Sc2CoRu2Ir (C2/m) was studied in revTPSS (remark: doubtful: it includes the strain energy of another functional's geometry), where its alloy formation enthalpy from the R-3m parent compounds Sc2Ru3Ir and Sc2Co3Ir equals -4.589 meV/atom.